DFT results

Within PBEsol+DMFT at 600 K with a fixed double counting, TiNb4Te2S6 (P-1) is found to have a magnetic-ion PDOS normalized to the total DOS at the poorer DMFT gap edge (0 when the gap is absent or determined by a wide band) of 0.00 %. Within PBEsol+DMFT at 600 K with a fixed double counting, HfFeAl (Amm2) is found to have a magnetic-ion PDOS normalized to the total DOS at the poorer DMFT gap edge (0 when the gap is absent or determined by a wide band) of 0.00 %. Within PBEsol+DMFT at 600 K with a fixed double counting, Nb2Mn3Be (R-3m) (double counting: fixed, bands: pbesol, kelvin: 600) is found to have a magnetic-ion PDOS normalized to the total DOS at the poorer DMFT gap edge (0 when the gap is absent or determined by a wide band) of 0.00 %. Within PBEsol+DMFT at 600 K with a fixed double counting, LaYCo2C2 (P4_2/mcm) is found to have a magnetic-ion PDOS normalized to the total DOS at the poorer DMFT gap edge (0 when the gap is absent or determined by a wide band) of 0.00 %. Within PBEsol+DMFT at 600 K with a fixed double counting, Ti9V2Co2NiC11 (P4/mmm) (double counting: fixed, bands: pbesol, kelvin: 600) is found to have a magnetic-ion PDOS normalized to the total DOS at the poorer DMFT gap edge (0 when the gap is absent or determined by a wide band) of 0.00 %. Sc6FeTe2 (P-62m) (double counting: fixed, kelvin: 600) was studied in PBEsol+DMFT at 600 K with a fixed double counting, where its magnetic-ion PDOS normalized to the total DOS at the poorer DMFT gap edge (0 when the gap is absent or determined by a wide band) equals 0.00 %. Within r2SCAN+DMFT at 600 K, Ba2TiNbO6 (I4_1/amd) (double counting: following, bands: r2scan, kelvin: 600) is found to have a magnetic-ion PDOS normalized to the total DOS at the poorer DMFT gap edge (0 when the gap is absent or determined by a wide band) of 0.00 %. MnPd3Cu4 (R-3m) (double counting: fixed, bands: pbesol, kelvin: 600) was studied in PBEsol+DMFT at 600 K with a fixed double counting, where its magnetic-ion PDOS normalized to the total DOS at the poorer DMFT gap edge (0 when the gap is absent or determined by a wide band) equals 0.00 % and its DMFT lasting moment m averaged over the Mn sites equals 4.00 Bohr magnetons. Li3V2Sb4 (P63/mmc) (u: 4.9, double counting: fixed, bands: pbesol, kelvin: 600) was studied in PBEsol+DMFT at 600 K with U = 4.9 eV and a fixed double counting, where its magnetic-ion PDOS normalized to the total DOS at the poorer DMFT gap edge (0 when the gap is absent or determined by a wide band) equals 0.00 %. MoRu (Cmmm) was studied in PBEsol+DMFT at 600 K with a fixed double counting, where its magnetic-ion PDOS normalized to the total DOS at the poorer DMFT gap edge (0 when the gap is absent or determined by a wide band) equals 0.00 %. V5Pd4Au6 (C2/m) (double counting: fixed, bands: r2scan, kelvin: 600) was studied in r2SCAN+DMFT at 600 K with a fixed double counting, where its magnetic-ion PDOS normalized to the total DOS at the poorer DMFT gap edge (0 when the gap is absent or determined by a wide band) equals 0.00 %. Ni13Ga9 (C2/m) was studied in PBEsol+DMFT at 600 K with a fixed double counting, where its magnetic-ion PDOS normalized to the total DOS at the poorer DMFT gap edge (0 when the gap is absent or determined by a wide band) equals 0.00 %.